We ran r2SCAN+rVV10 on Br₆CsCuIr (space group C2) and found that its m_h* (2° from a) is 3.3 m₀, its hole eff. mass (b direction) is 42 m₀ and its hole effective mass at 2 degrees from the direction perpendicular to the ab plane is 49 m₀. When AlY (space group Cmcm) is calculated with TM, the mean density of states in a window of roughly ±0.2 eV centred on E_F is 1.138 states/eV per atom and the mean Fermi velocity ⟨v_F⟩ is 2.737 10⁵ m/s. We ran r2SCAN shifted to the HSE06 gap on Co2Sn3S3 (space group R-3) and found that its computed absorption edge offset above E_g is 0.32 eV, its energy at which direct absorption first reaches 10 per micrometre is 1.80 eV, its direct optical absorption coefficient α at λ = 589 nm is 31 per μm and its theoretical maximum power conversion efficiency of a 0.5 μm thick solar cell from direct absorption is 22.5 %. When spinel CdSc₂Se₄ is calculated with r²SCAN, the V/N is 26 Å^3/atom. When tetragonal VNi₃ (001)/cubic ErAs (100) is calculated with r2SCAN+rVV10, the work of separation (WoS) is 2.62 J/m2, the shortest distance across the interface is 2.45 Å and the work function of the film minus that of the substrate is 0.48 eV. When CaPd₃Sn (space group Cmcm) is calculated with r²SCAN, the bare Drude plasma energy is 4.01 eV, the minimum unscreened ħω_p over polarizations is 3.36 eV, the lowest plasmon energy is 10.27 eV, the Q_LSP (−ε′/ε″) at 633 nm is 0.44, the solar absorptance α_s (opaque) is 38 % and the visible light transmittance of a 10 nm film is 34 %. When Bi₄MgO₈ (space group P1) is calculated with r²SCAN (remark: signs depend on the cell's orientation), the e21 is -0.17 C m⁻², the e22 is 0.09 C m⁻², the e23 is 0.60 C m⁻², the e24 is 0.74 C m⁻², the e25 is -0.61 C m⁻² and the e26 is -0.74 C m⁻². We ran HSE on C₄H₆AgN₃O₅ (space group Pnma) and found that its computed band gap E_g is 4.2 eV.